Crystal  Symmetry  Method  Remark  Result
CsAl7Sb4As2Te2  I-4m2  r²SCAN+rVV10  -  magnetic moment 0.00 μB per formula unit
hexagonal WTi2ReS8  P-6m2, #187  r2SCAN meta-GGA  another spin order may be lower  total spin moment 0.83 μB per formula unit
monoclinic CuCd(SeO3)2  P21/c, #14  revPBE  it relaxed far from the starting structure; in its own antiferromagnetic order  total magnetic moment 0.00 μB/formula unit
tetragonal Mg2HgCdS4  I-42m, #121  r²SCAN+rVV10  -  net moment 0.00 μB/formula unit